{"formula": "tetragonal WSi2(001)/monoclinic Cu2SiS3(010)", "xc": "r2SCAN+rVV10", "remark": "this method failed a lab check: work of separation", "work of separation [J/m²]": 1.50}
{"formula": "I4/mcm Ba3SiO5(112) on Pca21 ZrO2(110), fit 2", "xc": "r2SCAN+rVV10", "work of separation [J/m²]": 1.32, "shortest distance across [Å]": 2.02, "interface dipole [eV]": -2.14}
{"formula": "Zr(0001)/rock salt-structured MgO(001) interface", "xc": "r2SCAN+rVV10", "remark": "this method failed its lab check", "work of separation [J/m²]": 1.45, "work of adhesion (at most twice the metal's surface energy) [J/m²]": 1.45, "contact angle [degrees]": 105}
{"formula": "orthorhombic PdS2(001)/orthorhombic Bi2TeO6(010)", "xc": "r2SCAN+rVV10", "work of separation [J/m²]": 0.45, "shortest distance across [Å]": 2.78, "interface dipole [eV]": -0.88}
{"formula": "orthorhombic NiGe(001)/C15 YRh2(100)", "xc": "r2SCAN+rVV10", "work of separation [J/m²]": 3.58, "shortest distance across [Å]": 2.43, "contact potential [eV]": 0.737}
{"formula": "R-3m TlErS2(0001) on P4mm PbTiO3(100)", "xc": "r2SCAN+rVV10", "work of separation [J/m²]": 0.272, "shortest distance across [Å]": 2.95, "interface dipole [eV]": -0.384}
{"formula": "monoclinic Y2GeO5(20-1)/orthorhombic P(010)", "xc": "r2SCAN+rVV10", "work of separation [J/m²]": 0.29, "shortest distance across [Å]": 1.71, "interface dipole [eV]": -1.38}
{"formula": "La(111)/Ga2O3(100) (β-gallia type) interface", "xc": "r2SCAN+rVV10", "remark": "this method failed its lab check", "work of separation [J/m²]": 1.53, "work of adhesion (at most twice the metal's surface energy) [J/m²]": 1.53}
{"formula": "Pm-3n Nb3Pt(110) on Pm-3m BaMoO3(110)", "xc": "r2SCAN+rVV10", "work of separation [J/m²]": 3.34, "shortest distance across [Å]": 1.99, "contact potential [eV]": 0.75}
{"formula": "P63/mmc Zr(10-10) on Pmn21 Cu2CdSiS4(110)", "xc": "r2SCAN+rVV10", "remark": "this method failed a lab check: work of separation", "work of separation [J/m²]": 2.23}
{"formula": "P63/mmc La(0001) on P4/mmm MnPd(110)", "xc": "r2SCAN+rVV10", "work of separation [J/m²]": 2.41, "shortest distance across [Å]": 2.84, "contact potential [eV]": -0.833}
{"formula": "rhombohedral CaCO3(0001)/hexagonal MoSe2(0001)", "xc": "r2SCAN+rVV10", "work of separation [J/m²]": 0.24, "shortest distance across [Å]": 2.97, "interface dipole [eV]": 0.19}
{"formula": "NiAl(110)/A-type sesquioxide-structured La2O3(0001) interface", "xc": "r2SCAN+rVV10", "remark": "this method failed a lab check: a work of adhesion's change between two substrates", "work of separation [J/m²]": 1.05, "work of adhesion (at most twice the metal's surface energy) [J/m²]": 1.05, "contact angle [degrees]": 118}
{"formula": "cubic LaN(100)/cubic BaO(100)", "xc": "r2SCAN+rVV10", "work of separation [J/m²]": 1.37, "shortest distance across [Å]": 2.57, "interface dipole [eV]": 1.19}
{"formula": "rhombohedral GaF3(01-12)/orthorhombic BiVO4(010)", "xc": "r2SCAN+rVV10", "work of separation [J/m²]": 1.15, "shortest distance across [Å]": 1.96, "interface dipole [eV]": 2.23}
{"formula": "I4/mcm CuAl2(110) on P42/mnm NiF2(101)", "xc": "r2SCAN+rVV10", "remark": "this method failed a lab check: work of separation", "work of separation [J/m²]": 1.13}